Simulation summary

Within rVV10, trigonal Ca2Al2Se5 (P-3m1, no. 164) is found to have a volume of the unit cell of 238.8 Å³, a number of atoms in the cell of 9 and a volume per atom of 26.53 Å³.

Within r2SCAN meta-GGA, orthorhombic Er7Ni2Te2 (Imm2, no. 44) is found to have a cell volume of 557.5 Å³ and a number of formula units Z of 2.

NiCr2S4 (Fd-3m) was studied in PET-OMat-S (machine-learned potential), where its unit cell volume equals 915.5 Å³, its number of formula units Z equals 8 and its volume per atom equals 16.35 Å³.

Within SevenNet-l3i5+D3(BJ) (machine-learned potential), rhombohedral In5P4As (R3m, no. 160) is found to have a conventional cell volume (hexagonal axes, 30 atoms) of 784.9 Å³.